First-principles data

Within mBEEF, CaAuAs (P-62m, hexagonal) is found to have a relative total energy (P-6m2 phase taken as zero) of 85.38 meV/atom.